Computed values

Crystal & Space group & Theory & Electron population outside the atomic regions per formula unit \\
\hline
Ba5Sn2Bi & I4/mcm & r²SCAN & 0.21 \\